DFT results

La3Pd5Ge (space group Imma, #74) by DFT (r2SCAN) → minimum palladium–germanium bond distance d_min 2.52 Å, minimum lanthanum–palladium bond distance d_min 3.00 Å
BaCoIn6 (space group P4/mmm, #123) by DFT (r2SCAN) → In–In nearest-neighbor distance 2.79 Å, minimum cobalt–indium bond distance d_min 2.81 Å, minimum barium–indium bond distance d_min 3.68 Å
Hf4Ta2Al3C3 (space group C2/c, #15) by DFT (r2SCAN) → minimum tantalum–carbon bond distance d_min 2.17 Å, minimum hafnium–carbon bond distance d_min 2.26 Å, minimum tantalum–aluminum bond distance d_min 2.89 Å
VNi4Pd (space group F-43m, #216) by DFT (r2SCAN) → Ni–Ni nearest-neighbor distance 2.31 Å, minimum nickel–palladium bond distance d_min 2.71 Å, minimum vanadium–nickel bond distance d_min 2.71 Å